Computed values

[DFT (LDA)] Sn2Si3Ge5 [Imm2]: cell volume V = 459.3 Å³, number of atoms in the cell = 20
[DFT-PBEsol] Hf₄NiCu [P4/mmm, tetragonal]: unit-cell volume = 106.2 Å³, number of formula units Z = 1, volume per atom = 17.70 Å³
[PET-OMAD-S (machine-learned potential)] CsI₂ [C2/m, monoclinic]: cell volume (Z = 4) = 615.3 Å³
[DFT (r2SCAN)] LaSn₂ [P-3m1, trigonal]: unit cell volume = 91.69 Å³, number of formula units Z = 1
[DFT (r2SCAN)] Mg₇S₂Te₅ [R3m, rhombohedral]: volume of the conventional unit cell (hexagonal axes) = 1271 Å³, number of formula units Z = 3
[LAK] Li₂CuGe [F-43m, cubic]: cell volume = 212.1 Å³, number of formula units Z = 4
[DFT (r2SCAN)] BaPb3 [R-3m]: unit cell volume (hexagonal axes) = 1236 Å³, number of formula units Z = 9
[SevenNet-0 (machine-learned potential)] O3-sodium cobalt oxide: cell volume V (hexagonal axes, 12 atoms) = 115.2 Å³
[DFT-PBEsol] strontium digallide [P6/mmm, hexagonal]: unit cell volume = 75.01 Å³, number of atoms in the cell = 3, volume per atom = 25.00 Å³
[r2SCAN+rVV10] NiCu₃ [Pm-3m, cubic]: unit cell volume (Z = 1) = 44.17 Å³
[r2SCAN+rVV10] Sr₃SnSe₂S₂ [P3₁, trigonal]: unit cell volume = 687.8 Å³, number of formula units Z = 3
[PET-MAD-S 1.6+D3(BJ) (machine-learned potential)] magnesium telluride [Fm-3m, cubic]: unit cell volume (Z = 4) = 205.9 Å³
[SevenNet-l3i5 (machine-learned potential)] tungsten carbide [Cmcm, orthorhombic]: unit cell volume = 88.45 Å³, number of atoms in the cell = 8, volume per atom = 11.06 Å³
[DFT (r2SCAN)] Li₂Mn₃Ga₂Te₈ [F222, orthorhombic]: volume of the conventional unit cell = 1861 Å³, number of atoms in the cell = 60, volume per atom = 31.02 Å³
[DFT-PBE] CsRbMoO₄ [P6₃mc, hexagonal]: volume of the conventional unit cell (Z = 2) = 360.6 Å³, volume per atom = 25.76 Å³
[SCAN] RbGeBi [P6₃mc, hexagonal]: volume of the conventional unit cell (6 atoms) = 217.1 Å³
[hybrid DFT (HSE06)] HfPdZn2 [F-43m]: unit cell volume = 257.2 Å³, number of formula units Z = 4, volume per atom = 16.08 Å³
[DFT (r2SCAN)] MgCdAg2 [Fm-3m]: unit cell volume (16 atoms) = 293.1 Å³
[DFT-PBEsol] titanium dioxide-II [Pbcn, orthorhombic]: cell volume (12 atoms) = 122.0 Å³, volume per atom = 10.17 Å³
[AM05] LaCoGe₂Si [Fmm2, orthorhombic]: unit cell volume = 349.8 Å³, number of formula units Z = 4
[PET-OMat-S (machine-learned potential)] ordered In₀.₅Al₀.₅As₀.₅Sb₀.₅ [Pmm2, orthorhombic]: unit-cell volume = 118.7 Å³, number of atoms in the cell = 4
[DFT-PBEsol] Zr₆VTe₂ [P-62m, hexagonal]: volume of the conventional unit cell (Z = 1) = 187.9 Å³
[hybrid DFT (HSE06)] Ba₃SiO [P6₃cm, hexagonal]: conventional cell volume (30 atoms) = 924.6 Å³, volume per atom = 30.82 Å³
[DFT-PBE] half-Heusler HfNiSi: unit cell volume (12 atoms) = 195.5 Å³